## HfSe2BrCl [P1]
HSE06+D3(BJ) results
ΔE_f: -1.4 eV atom⁻¹

## Mg2PdO4 [P4122], Li on Mg's site
the study of a defect (r2SCAN+rVV10, against HSE06's band edges, with one trapped carrier's self-interaction removed) results
E_form (mid-gap Fermi level, growth conditions favoring the defect): 0.80 eV

## CuPdRh2O6 [Cmmm, #65]
r2SCAN+U results
DOS at the Fermi level: 0.26 per eV per atom

## Fe2O(PO4) [C2/c, #15]
r2SCAN+U results
n-type DOS effective mass: 2.5 m0
conduction-band effective DOS at 300 K: 9.8e+19 cm⁻³
separation between the lowest conduction band and the next one of the same spin: 0.91 eV
hole effective mass m_h*: 1.5 m0
valence-band density-of-states effective mass: 4.3 m0
effective density of states at the valence band edge at 300 K: 2.2e+20 cm⁻³

## Sc2Fe3Ir [R-3m, #166]
r²SCAN results
density of states at the Fermi level with spin-orbit coupling: 0.39 per eV per atom
cohesive energy per atom with spin-orbit coupling (SOC): 5.18 eV atom⁻¹

## Mo3Al5 [Fmm2, #42]
MACE-MPA-0 (machine-learned potential) results
volume: 15 Å³/atom

## CaCu4In [F-43m]
HSE03 results
lowest zone-centre optic mode frequency (negative when imaginary): 99.76 cm-1

## CsScGeBr6 [P312]
r2SCAN+rVV10 results
ΔE_hull: 48 meV atom⁻¹
energy of cohesion: 3.50 eV atom⁻¹
ρ: 3.54 g/cm³

## Li2Mn(CO3)(PO4) [P21/m]
r2SCAN+U results
ΔE_hull: 28 meV atom⁻¹
ρ: 2.79 g/cm³

## Zr2TiPd9 [P4/mmm, #123]
r²SCAN results
nearest-neighbour Pd–Pd distance: 2.76 Å
d_NN(Ti–Pd): 2.76 Å
d_NN(Zr–Pd): 2.81 Å

## HfMoSiC3 [P3m1, #156]
r²SCAN results
ρ: 7.208 g/cm³
⟨d_NN⟩: 1.984 Å
cell parameter a: 3.367 Å
cell parameter along the c axis: 15.88 Å
mean distance between the hafnium site and the 4 closest atoms: 2.127 Å

## Ba2Pd3SnSb4 [P-4m2, #115]
r2SCAN+rVV10 results
ρλ figure of merit along the worst transport axis: 101 ×10⁻¹⁶ Ω m²

## AgCrTiS4 [P2, #3], neutral chromium-on-titanium antisite defect (CrTi) (site 1 of 2), 28 atoms per supercell, pure elements as reference
HSE06 results
remark: doubtful: it includes the strain energy of another functional's geometry
ΔE_f: 2.4 eV

## YbPt5 [Cm, #8], +2% biaxial strain in (001), no Poisson relaxation
r²SCAN results
average DOS within approximately ±0.2 eV of the Fermi level: 0.803 states/eV per atom

## Ca3Al [Pm-3m, #221]
HISS results
remark: doubtful
average DOS within approximately ±0.2 eV of the Fermi level: 0.867 states/eV per atom

## Pd6Zn2Bi [C2/m, #12]
r²SCAN results
computed E_g^SOC: 0.00 eV